| Formula | Symmetry | Case | Functional | Remark | Result |
|---|---|---|---|---|---|
| CaAuSb | P63/mmc | holes | r2SCAN with spin–orbit coupling | The undoped crystal's own electrons and holes change the coefficient by 10 μV/K or more up to 10²⁰ per cm³ at 300 K, up to 10²⁰ at 600 K and up to 10²⁰ at 900 K, and the second set's often at heavier doping and lower temperature too. Those values, of which some even have their sign reversed, hang on the overlap, and on giving electrons and holes the same relaxation time. r2SCAN can close a real gap | thermoelectric power at room temperature and a carrier density of 1e+18 cm⁻³ 29 μV K⁻¹; thermoelectric power at room temperature and a carrier density of 1e+19 cm⁻³ 30 μV K⁻¹; thermoelectric power at room temperature and a carrier density of 1e+20 cm⁻³ 14 μV K⁻¹; thermoelectric power at room temperature and a carrier density of 1e+21 cm⁻³ 15 μV K⁻¹ |
| F6 Pd1 Sr1 | R-3m | - | HSE06 | - | cell volume per atom 13 Å³/atom |